First-principles data

compound	space group	method	result
La₃NS₃	Pnma	r2SCAN	V_zz(N) 0.57 ×10²¹ V/m²; N-site field-gradient asymmetry parameter 0.19; magnitude of C_Q(N) 0.283 MHz; highest ν_NQR(N) 0.226 MHz
Sr₂PbSnSe₄	P2/m	r2SCAN+rVV10	mean atoms-in-molecules (AIM) charge on Sr 1.49 e; mean atoms-in-molecules (AIM) charge on Pb 0.98 e; mean atoms-in-molecules (AIM) charge on Sn 0.97 e; mean atoms-in-molecules (AIM) charge on Se -1.23 e